Calculated properties

Y$_3$Ni$_4$In$_2$ (C2/m, no. 12) / DFT-r2SCAN / elastic constant (C11) 110 GPa / elastic constant (C12) 74.2 GPa / elastic constant (C13) 67.2 GPa / elastic constant (C22) 147 GPa / elastic constant (C23) 90.6 GPa / elastic constant (C33) 132 GPa